[r2SCAN] GeO7Sc2Si (space group Cm): volume of the unit cell (22 atoms) = 263.3 Å³
[r2SCAN] BiC4Li4 (space group P-3m1): volume of the unit cell (Z = 2) = 254.9 Å³